Nb14S5 in Pnma, (001) surface; DFT (r2SCAN); surface energy: 1.83 J/m²
Cs2Pb2STe2 in C2/m; DFT (r2SCAN); electron effective mass: 0.65 electron masses
La2TeS2 in Immm; hybrid DFT (HSE06); calculated band gap: 2.73 eV
Ag5Bi2Br12 in P-1; r2SCAN+rVV10; states at Fermi level with spin-orbit coupling: 0.23 per eV per atom